## Ba-Ag-Bi compound BaAgBi₂ (P4/nmm)
r2SCAN+rVV10 results
energy width ΔE of the hyperbolic window: 0.43 eV
interband ε2 averaged over 800–2500 nm: 14

## Si2N2O, Li migration by the interstitial mechanism, orthorhombic, charge +1
RPA+ on r2SCAN's orbitals results
remark: this method missed its lab check
migration energy barrier in the [0 0 1] direction: 0.19 eV

## Sr-Sn-Bi compound Sr₃Sn₄Bi (I4/mcm), recoil-free γ-ray resonance absorption by tin-119
DFT-r2SCAN results
δIS (Sn, rel. to CaSnO₃ or SnO₂): 2.28 mm/s
quadrupole splitting ΔEQ of Sn: -0.44 mm/s
electric field gradient Vzz at Sn: 5.34 ×10²¹ V/m²
Sn-site field-gradient asymmetry parameter: 0.11

## Ca3SbAs (Pmmn), holes
r2SCAN + spin-orbit coupling results
remark: The undoped crystal's own electrons and holes change the coefficient by 10 μV/K or more up to 10¹⁸ per cm³ at 900 K, and the second set's often at heavier doping and lower temperature too. Those values hang on the gap, and on giving electrons and holes the same relaxation time. r2SCAN usually makes a gap too narrow. HSE06 gives these bands a gap of 1.19 eV
maximum S²σ/τ at 300 K: 4.7 ×10¹⁰ W/(m K² s)
maximum S²σ/τ at 600 K: 10 ×10¹⁰ W/(m K² s)
maximum S²σ/τ at 900 K: 16 ×10¹⁰ W/(m K² s)

## delta-Lu₆UO₁₂, at 300 K
DFT-r2SCAN results
wavenumber below which modes carry 50% of the heat in a polycrystal with 100 nm grains: 57 cm⁻¹
wavenumber below which modes carry 90% of the heat in a polycrystal with 100 nm grains: 225 cm⁻¹

## Au₃Zn on 6H-SiC (0001)
r2SCAN with HSE06 band edges results
remark: this method failed its lab check
electron Schottky barrier: 1.45 eV
hole Schottky barrier: 1.46 eV

## Pd-Pt-Au compound Pd₈PtAu₃ (P1̄)
DFT-r2SCAN results
dNN(Pd–Pd): 2.74 Å
closest Pd–Pt contact distance: 2.77 Å
closest Pd–Au contact distance: 2.79 Å

## I-4 ZnIn2Te4(100) on P63cm YInO3(10-10)
r2SCAN+rVV10 results
W_sep: 0.375 J/m2
shortest film–substrate distance: 2.79 Å
interface dipole potential: 0.373 eV

## AgBiS2 (R-3m), electrons
r2SCAN + spin-orbit coupling results
remark: The undoped crystal's own electrons and holes change the coefficient by 10 μV/K or more up to 10¹⁹ per cm³ at 600 K and up to 10²⁰ at 900 K, and the second set's often at heavier doping and lower temperature too. Those values, of which some even have their sign reversed, hang on the gap, and on giving electrons and holes the same relaxation time. r2SCAN usually makes a gap too narrow. HSE06 gives these bands a gap of 0.67 eV
thermopower S with 1e+18 carriers/cm³ at 900 K: 127 μV/K
thermopower S with 1e+19 carriers/cm³ at 900 K: 23 μV/K
thermopower S with 1e+20 carriers/cm³ at 900 K: -180 μV/K
thermopower S with 1e+21 carriers/cm³ at 900 K: -95 μV/K

## Ba5Sb3O (I4/mcm)
r2SCAN+rVV10 results
heat of formation: -1.67 eV per atom

## Y-Au-Ga compound YAu₂Ga₂ (I4/mmm)
DFT-r2SCAN results
Y-site field-gradient asymmetry parameter: 0.00
electric field gradient Vzz at Ga: 0.56 ×10²¹ V/m²
Ga-site field-gradient asymmetry parameter: 0.00
Ga quadrupolar coupling magnitude: 2.32 MHz
highest ν_NQR(Ga): 1.16 MHz

## strontium iron fluoride (SrFeF₆) (R3̄m)
r2SCAN+U results
density of states at the Fermi level: 0.32 per eV per atom

## calcium cobalt platinum oxide (Ca₂CoPtO₆) (P1̄)
r2SCAN+U results
Ca 3d partial density of states at the Fermi level per eV per Ca atom: 0.069
Co 3d partial density of states at the Fermi level per eV per Co atom: 0.14
Pt 5d partial density of states at the Fermi level per eV per Pt atom: 1.67
O 2p partial density of states at the Fermi level per eV per O atom: 0.51

## Ca₂Mg₅Si₈O₂₂F₂ (C2/m)
diffusion Monte Carlo on cohesion (with LDA's fixed nodes, against r2SCAN) results
change in cohesive energy on going from DFT to diffusion QMC: 0.02 eV per atom

## LiPuSbS₄ (Imma)
r2SCAN+rVV10 results
heat of formation: -1.17 eV per atom

## SrAg₂P₄O₁₂ (P4/nbm), at 600 K
DFT-r2SCAN results
lattice thermal conductivity κL of an individual 100 nm crystallite along the a axis: 1.0 W/(m K)
intragranular κ_lat along the b axis (grain size 100 nm): 1.0 W/(m K)
single-grain lattice thermal conductivity κl (c axis, 100 nm grain): 1.0 W/(m K)

## WMoSi₃C₅ (R3m), substitutional B on the C site (B_C) (next to 1 Mo and 3 Si), 1 in 20
PBEsol+DMFT results
maximum dynamically screened moment of a d shell in the paramagnetic state: 0.120 Bohr magnetons
maximum equal-time d-shell moment: 1.732 Bohr magnetons

## Sc-Co-Ni compound Sc₆CoNi (Pmmm), -1.2% uniaxial strain along [010]
DFT-PBEsol results
electronic density of states near the Fermi level (within about 0.2 eV): 1.483 states/eV per atom
spin polarization near the Fermi level: 1.91 %
largest local spin magnetic moment μ_spin: 0.093 Bohr magnetons
strain energy: 0.852 meV atom⁻¹
applied uniaxial stress (σ > 0 for tension): -1.011 GPa

## Fe-Co compound FeCo₅ (Cmmm)
DFT-r2SCAN results
unscreened plasma frequency: 7.02 eV
rms Fermi velocity ⟨v_F²⟩^(1/2): 6.11 ×10⁵ m/s
figure of merit ρ0λ: 7.70 ×10⁻¹⁶ Ω m²
ħω_p,min: 6.82 eV
largest principal value of ωp: 7.13 eV
product of bulk resistivity and mean free path (ρ0λ) along the optimal axis: 7.10 ×10⁻¹⁶ Ω m²

## IrVSe4 (Cm)
r2SCAN+rVV10 results
imaginary dielectric function ε2 (interband only) at 0.5 eV: 8.8
imaginary dielectric function ε2 (interband only) at 0.75 eV: 18
imaginary dielectric function ε2 (interband only) at 1 eV: 7.4
imaginary dielectric function ε2 (interband only) at 1.25 eV: 4.6
imaginary dielectric function ε2 (interband only) at 1.5 eV: 6.5
imaginary dielectric function ε2 (interband only) at 2 eV: 11

## yttrium indium selenide (YIn₃Se₄) (R3̄m)
r2SCAN+rVV10 results
electric field gradient Vzz at Y: 0.172 ×10²¹ V/m²
Y-site field-gradient asymmetry parameter: 0.00

## sodium chromium sulfide (NaCr₃S₅) (C2/m)
DFT-r2SCAN results
spacing between the uppermost valence band and the next one of like spin: 0.00 eV

## Cs4Sc6CCl13 (I41/amd)
r2SCAN+rVV10 results
electric field gradient Vzz at Cs: 6.02 ×10²¹ V/m²
Cs-site field-gradient asymmetry parameter: 0.50
Cs quadrupolar coupling magnitude: 0.499 MHz
highest ν_NQR(Cs): 0.104 MHz
electric field gradient Vzz at C: 0.06 ×10²¹ V/m²
C-site field-gradient asymmetry parameter: 0.00

## sodium lanthanum iron oxide (NaLa₂FeO₆) (R3̄), substitutional Co on the Fe site (Co_Fe), 1 in 4
DFT-HSE06 results
calculated gap between the highest occupied and lowest unoccupied levels: 2.081 eV
total spin magnetic moment of the cell: 11 Bohr magnetons
largest local spin magnetic moment μ_spin: 2.746 Bohr magnetons